DFT results

Sc2NiIrAl4 [#38]
functional: DFT-r2SCAN
V/N: 16.5 A^3/atom

BaZrSe3 [Pnma]
functional: r2SCAN+rVV10
principal component of the electric field gradient at the barium site: 4.90 ×10²¹ V/m²
EFG asymmetry (Ba): 0.52
magnitude of the Ba quadrupole coupling constant: 28.0 MHz
highest NQR transition frequency for Ba: 14.6 MHz
principal component of the electric field gradient at the zirconium site: -3.81 ×10²¹ V/m²
EFG asymmetry (Zr): 0.48